DFT results

Fe3Ni4 in I4/mmm by r²SCAN → unit-cell volume 156.7 Å³, number of atoms in the cell 14, volume per atom 11.19 Å³
ordered In<sub>0.5</sub>Ga<sub>4.5</sub>Sn in P4/mmm by r²SCAN → unit-cell volume (12 atoms) 246.6 Å³
NbNaK<sub>2</sub>Se<sub>4</sub> in I-42m by GGA-PBEsol → unit-cell volume (Z = 2) 461.9 Å³
InPt<sub>4</sub>Sr<sub>2</sub>Ge<sub>3</sub> in P-4m2 by r²SCAN → unit-cell volume (Z = 1) 204.6 Å³
IrCo<sub>3</sub> in Immm by r²SCAN → unit-cell volume (8 atoms) 97.29 Å³
AlSc<sub>2</sub>Si<sub>2</sub> in Immm by r²SCAN → unit-cell volume 174.9 Å³, number of formula units Z 2, volume per atom 17.49 Å³
Be<sub>3</sub>Si<sub>9</sub>B<sub>36</sub>C in R3m by r²SCAN → unit-cell volume (hexagonal axes, Z = 3) 1444 Å³, volume per atom 9.820 Å³
VMoTa<sub>2</sub>C<sub>4</sub> in C2/m by GGA-PBE → unit-cell volume 166.6 Å³, number of atoms in the cell 16
Al<sub>2</sub>AgCuO<sub>4</sub> in I-4 by GGA-PBEsol → unit-cell volume (16 atoms) 186.9 Å³, volume per atom 11.68 Å³
Ga<sub>3</sub>Co<sub>11</sub>La<sub>6</sub> in I-42m by r2SCAN+rVV10 → unit-cell volume 1493 Å³, number of atoms in the cell 80
Ti<sub>2</sub>GeSi in P2<sub>1</sub>/m by r²SCAN → unit-cell volume 122.7 Å³, number of formula units Z 2
CdNaP in P4/nmm by r²SCAN → unit-cell volume 132.6 Å³, number of formula units Z 2
AuMnB in Cmcm by r²SCAN → unit-cell volume (12 atoms) 145.3 Å³, volume per atom 12.11 Å³
InSbSe<sub>3</sub> in Pnma by r2SCAN+rVV10 → unit-cell volume (20 atoms) 542.0 Å³, volume per atom 27.10 Å³
NbTiN<sub>2</sub> in P4/mmm by GGA-PBEsol → unit-cell volume 39.80 Å³, number of formula units Z 1
ZnMgO<sub>2</sub> in C2/m by MACE-MPA-0 (machine-learned potential) → unit-cell volume 237.8 Å³, number of formula units Z 6